Task: estimate the DFT-LDA result for ordered In0.5Al0.5P0.5As0.5 (P2221).
Answer: volume 23.4 Å³/atom

Task: estimate the r2SCAN+U result for RhNiAsO6 (P-31c) (temp. 600 K).
Answer: median free path (heat carriers) 21 nm, median speed (heat carriers) 3.5 km/s and median lifetime (heat carriers) 5.4 ps